Computed values

formula  space group  system  functional  BTE-predicted c-direction phonon thermal conductivity κph at 300 K in HSE06 [W/m-K]
ErBiO3  Pnma  temperature: 300  HSE06  5.27